Simulation summary

Q: What does r²SCAN0 give for Rb₂KBa₂W₂O₁₂As in P1̄, no. 2?
A: The cell volume per atom is 20 A^3/atom.

Task: estimate the r²SCAN+rVV10 result for TcAg₂NaF₈ in P2/m, no. 10.
Answer: electron effective mass m* 2.60 m0